When CaInN (P4/nmm) is calculated with GAM, the volume of the unit cell (6 atoms) is 115.6 Å³.
We ran DFT (r2SCAN) on MgCdZnSe3 (magnesium cadmium zinc selenide) (P6_3mc, hexagonal) and found that its conventional cell volume is 311.2 Å³ and its number of atoms in the cell is 12.
We ran r2SCAN+D3(BJ) on HfO2 (hafnium oxide) (P-3m1, trigonal) and found that its unit-cell volume is 41.68 Å³, its number of atoms in the cell is 3 and its volume per atom is 13.89 Å³.
When C14 TiMn2 is calculated with DFT (r2SCAN), the unit cell volume is 170.2 Å³ and the number of atoms in the cell is 12.